CuCsGe₂ (P4₂/mmc, no. 131)
functional: HSE06 hybrid DFT
unit-cell volume: 422.6 Å³
number of atoms in the cell: 8

Zn₄MgO₈ (F4̄3m, no. 216)
functional: DFT (PBE)
unit-cell volume: 616.9 Å³
number of formula units Z: 4

KYP2O6 (P63/mmc)
functional: r2SCAN meta-GGA
unit-cell volume (20 atoms): 317.0 Å³

RuCa₂O₄ (I4/mmm, no. 139)
functional: SevenNet-l3i5 (machine-learned potential)
unit-cell volume (Z = 2): 181.1 Å³

TaLiS₃ (Pnma, no. 62)
functional: MACE-MPA-0+D3(BJ) (machine-learned potential)
unit-cell volume: 359.8 Å³
number of atoms in the cell: 20
volume per atom: 17.99 Å³

In (I4/mmm, no. 139)
functional: r2SCAN meta-GGA
unit-cell volume (2 atoms): 52.58 Å³

InCuAg (I4mm, no. 107)
functional: r2SCAN meta-GGA
unit-cell volume: 101.1 Å³
number of formula units Z: 2
volume per atom: 16.85 Å³

VBr₂ (P3̄m1, no. 164)
functional: BEEF-vdW
unit-cell volume (Z = 1): 84.41 Å³

AlGa₃In₂Sb₅As (Cm, no. 8)
functional: r2SCAN meta-GGA
unit-cell volume: 717.0 Å³
number of atoms in the cell: 24

Bi₃NaS₅ (C2/m, no. 12)
functional: r2SCAN+rVV10
unit-cell volume (Z = 4): 937.8 Å³

AlAu₈ (I4/mmm, no. 139)
functional: vdW-DF2
unit-cell volume: 359.5 Å³
number of atoms in the cell: 18

Th₂AsON (P3m1, no. 156)
functional: r2SCAN meta-GGA
unit-cell volume: 99.75 Å³
number of formula units Z: 1

PdTe₄ (P3̄m1, no. 164)
functional: r2SCAN+rVV10
unit-cell volume (15 atoms): 407.6 Å³
volume per atom: 27.17 Å³

Li2CdGeS4 (I-42m)
functional: r2SCAN meta-GGA
unit-cell volume (16 atoms): 338.1 Å³

V₃Ge (Pm3̄m, no. 221)
functional: DFT-LDA
unit-cell volume (Z = 1): 51.11 Å³

SnHfSiGeO7 (P1)
functional: HSE03
unit-cell volume: 145.6 Å³
number of atoms in the cell: 11
volume per atom: 13.23 Å³